Calculated properties

- ScZr5 (space group P-62m, No. 189): PBEsol, quasi-harmonic to first order, at constant pressure, with the electrons' part, if any C_p at 300 K (PBEsol) 148.2 J/(mol K)
- Re2H (space group P-3m1): PBEsol, quasi-harmonic to first order, at constant pressure C_p at 300 K (PBEsol) 56.1 J/(mol K)
- CaPbSr (space group Pnma, No. 62): PBEsol, quasi-harmonic to first order, at constant pressure, with the electrons' part, if any C_p at 300 K (PBEsol) 74.7 J/(mol K)
- BrLuO4Y2 (space group Cmcm, No. 63): PBEsol, quasi-harmonic to first order, at constant pressure, with the electrons' part, if any C_p at 300 K (PBEsol) 167.2 J/(mol K)
- AlB2-type zirconium boride (ZrB2): PBEsol, quasi-harmonic to first order, at constant pressure, with the electrons' part, if any C_p at 300 K (PBEsol) 48.6 J/(mol K) [experiment: heat capacity = 11.53 cal/(mol K) (single crystal, 298.15 K)]
- cubic yttrium hydride oxide (YHO) (space group F-43m, No. 216): PBEsol, quasi-harmonic to first order, at constant pressure C_p at 300 K (PBEsol) 47.1 J/(mol K)
- B4GdIr4 (space group P42/n, No. 86): PBEsol, quasi-harmonic to first order, at constant pressure, with the electrons' part, if any C_p at 300 K (PBEsol) 181.8 J/(mol K)
- PaRu (space group Cmcm, No. 63): PBEsol, quasi-harmonic to first order, at constant pressure C_p at 300 K (PBEsol) 50.6 J/(mol K)